Calculated properties

With PBE0, we obtain for RbTl4F5 in C2 a calculated Eg (direct) of 5.35 eV and a mass density of 5.07 g/cc. With hybrid DFT (HSE06), we obtain for Sn2SI2 in C2/m a calculated Eg (direct) of 2.41 eV. Calculations on Cs2SiH6 in Fm-3m with r2SCAN+rVV10 yield a calculated Eg (direct) of 3.18 eV. Calculations on CaPbTe2 in P4/mmm with hybrid DFT (HSE06) yield a calculated Eg (direct) of 1.39 eV. Calculations on Ba2NF in R-3m with hybrid DFT (HSE06) yield a calculated Eg (direct) of 1.95 eV and a mass density of 5.55 g/cc. Calculations on SbCN3 in R-3c with hybrid DFT (HSE06) yield a calculated Eg (direct) of 2.54 eV, a mass density of 6.13 g/cc and an energy above the convex hull of competing phases of 426 meV atom⁻¹. With HSEsol, we obtain for CsBaBr3 in R3c a calculated Eg (direct) of 5.68 eV, a mass density of 3.72 g/cc and an energy above the convex hull of competing phases of 49 meV atom⁻¹. In experiments on CsBaBr3 (phase not stated), the density is 3.8 g/cm³ (single crystal, Eu-doped). With hybrid DFT (HSE06), we obtain for BaYCuTe3 in Cmcm a calculated Eg (direct) of 1.51 eV. With hybrid DFT (HSE06), we obtain for Dy3CuSnSe7 in P6_3 (remark: 4f levels left out) a calculated Eg (direct) of 1.91 eV. Calculations on Rb2CdO2 in Pbcn with hybrid DFT (HSE06) yield a calculated Eg (direct) of 2.69 eV and a mass density of 4.90 g/cc. Calculations on NbO(PO4) in Imm2 with DFT (r2SCAN) yield a calculated Eg (direct) of 3.67 eV. Calculations on AgAlSiS4 in Pc with hybrid DFT (HSE06) yield a calculated Eg (direct) of 4.18 eV. With hybrid DFT (HSE06), we obtain for CuC4N3 in Pmn2_1 a calculated Eg (direct) of 3.79 eV. With DFT (r2SCAN), we obtain for CoGe in Pnma a calculated Eg (direct) of 0.21 eV. With hybrid DFT (HSE06), we obtain for RbScCr2O8 in C2/m a calculated Eg (direct) of 3.83 eV. With hybrid DFT (HSE06), we obtain for Tl2ZnI4 in P2_1/m a calculated Eg (direct) of 3.54 eV.